{"formula": "Hf3VO8", "sg": "R-3m", "xc": "PET-OMat-S (machine-learned potential)", "C44 [GPa]": 179.3, "isotropic Poisson ratio (VRH)": 0.291, "longitudinal wave speed c_L in a polycrystal [km/s]": 6.548, "shear sound speed (polycrystalline) [km/s]": 3.557, "θ_D from the mean sound velocity [K]": 539.4}
{"formula": "Ti2MnRh2PdGa2", "sg": "P-4m2", "xc": "PET-OMat-S (machine-learned potential)", "C44 [GPa]": 97.57, "isotropic Poisson ratio (VRH)": 0.319, "longitudinal wave speed c_L in a polycrystal [km/s]": 5.592, "shear sound speed (polycrystalline) [km/s]": 2.884, "θ_D from the mean sound velocity [K]": 398.0}
{"formula": "In5N2PAs2", "sg": "R3m", "xc": "PET-OMAD-S (machine-learned potential)", "C44 [GPa]": 21.91, "isotropic Poisson ratio (VRH)": 0.341, "Vickers hardness H_V from an empirical formula [GPa]": 3.864, "longitudinal wave speed c_L in a polycrystal [km/s]": 4.250, "shear sound speed (polycrystalline) [km/s]": 2.088, "θ_D from the mean sound velocity [K]": 248.6}
{"formula": "Cu8Al", "sg": "I4/mmm", "xc": "GFN1-xTB (tight binding)", "C44 [GPa]": 15.18, "isotropic Poisson ratio (VRH)": 0.417, "longitudinal wave speed c_L in a polycrystal [km/s]": 3.272, "shear sound speed (polycrystalline) [km/s]": 1.234, "θ_D from the mean sound velocity [K]": 171.0}